DFT results

| Compound | Symmetry | Functional | Remark | Result | measured |
|---|---|---|---|---|---|
| KTaO3 | Pm-3m | PBEsol | - | ν (Hill average) 0.238; speed of sound (longitudinal, polycrystalline) 7.301 km s⁻¹; polycrystalline transverse sound velocity 4.280 km s⁻¹; elastic-constant Debye temperature T_D 606.2 K | Poisson's ratio = 0.27, Debye temperature = 311 K (single crystal) |
| CaZrN2O8 | P-3, no. 147 | r2SCAN | doubtful: two programs disagree under PBEsol | ν (Hill average) 0.278; polycrystalline transverse sound velocity 3.051 km s⁻¹; elastic-constant Debye temperature T_D 455.6 K | - |